Calculated properties

At the r²SCAN level, KSnS$_{2}$ (R$\bar{3}$m, rhombohedral) shows a contrast of the reflectance between polarisations at 555 nm of 2 points. At the r²SCAN level, LiZr$_{3}$N$_{4}$ (Pm$\bar{3}$m, cubic) shows a contrast of the reflectance between polarisations at 555 nm of 0 points.